First-principles data

Q: What does r2SCAN meta-GGA give for La6O8Se in R-3?
A: The mass-specific isochoric heat capacity at 298 K is 0.316 J g⁻¹ K⁻¹.

Q: What does r²SCAN+rVV10 give for Bi6WO12 in R-3?
A: The nearest-neighbour W–O distance is 1.93 Å and the nearest-neighbour Bi–O distance is 2.16 Å.

Task: estimate the r2SCAN meta-GGA result for CsRbRuO4 in P21/m.
Answer: nearest-neighbour Ru–O distance 1.76 Å, nearest-neighbour Rb–O distance 2.84 Å and nearest-neighbour Cs–O distance 3.15 Å

Task: estimate the r²SCAN+U result for Ba3Fe3TaSi2O14 in P321.
Answer: mass-specific isochoric heat capacity at 298 K 0.410 J g⁻¹ K⁻¹

Q: What does r²SCAN+rVV10 give for I4/mmm WSi₂ (001) on top of C222₁ Y₃TaO₇ (010)?
A: The shortest distance across the interface is 1.63 Å and the interface dipole potential is 0.66 eV.

Task: estimate the HSE06 hybrid DFT result for Li3Sb in Fm-3m (+2.4% shear strain between [110] and [001]) (remark: without LO-TO splitting).
Answer: highest-frequency Γ mode without LO–TO splitting 357 1/cm

Q: What does r2SCAN meta-GGA give for largely disordered AlZr on amorphous ZrO2 with 7 O/nm² between them (remark: a learned potential made the glass)?
A: The vacuum work function of the separated metal slab is 3.725 eV.

Task: estimate the r2SCAN meta-GGA result for monoclinic YPbLiS₃ in C2/m, #12.
Answer: EFG V_zz (Y) -0.85 ×10²¹ V/m² and electric field gradient asymmetry η at the yttrium nucleus 0.69

Q: What does r²SCAN shifted to the HSE06 gap+SOC give for hexagonal ordered W₀.₂₅Mo₀.₇₅SeS in P6̄m2, #187?
A: The calculated optical absorption onset relative to E_g is 1.05 eV, the optical absorption edge at 10 μm⁻¹ (direct transitions only) is 2.03 eV, the direct absorption coefficient at 589 nm is 12 per μm and the theoretical maximum power conversion efficiency of a 0.5 μm thick solar cell from direct absorption is 8.3 %.

Task: estimate the r²SCAN+rVV10 with HSE06 band edges result for C on P's site in BaCaZnP2 in Cmc21 (site 4a at 0 0.16 0.55, in the growth that favours it most).
Answer: defect formation enthalpy with the Fermi energy at midgap 2.67 eV

Task: estimate the r²SCAN+U result for monoclinic Ni₂Fr₃O₄ in P2₁/m, #11.
Answer: net spin moment 0.11 μB per atom

Q: What does r2SCAN meta-GGA give for cubic Rh₇Y₄Ge₆ in Im3̄m, #229?
A: The average QTAIM charge of Y is 1.77 e, the average QTAIM charge of Rh is -0.78 e and the average QTAIM charge of Ge is -0.27 e.